* orthorhombic MoRu$_2$W$_3$ (Cmmm): DFT-PBEsol unit-cell volume 179.6 Å³, number of formula units Z 2